Sn0.55In0.35Ga0.1O1.77 glass
functional: DFT (r2SCAN)
remark: a learned potential made the glass
low-frequency dielectric constant: 14.745